{"compound": "NiCoTe₃", "space_group": "No. 74", "method": "r2SCAN+rVV10", "ΔHf [eV/atom]": -0.20}
{"compound": "Sr4Cu4Sb3As", "space_group": "I4mm", "method": "HSE06", "remark": "doubtful: it includes the strain energy of another functional's geometry", "ΔHf [eV/atom]": -0.78}